r²SCAN with HSE06 band edges gives RbH₂PO₂ (#62) (remark: only lower bounds) an EC − EF at the n-type dopability limit of 2.57 eV.

DFT (r2SCAN) predicts that Sc₆MnAl₂ (#189) has a ⟨q_Bader⟩(Sc) of 1.20 e, a ⟨q_Bader⟩(Mn) of -2.79 e and a ⟨q_Bader⟩(Al) of -2.21 e.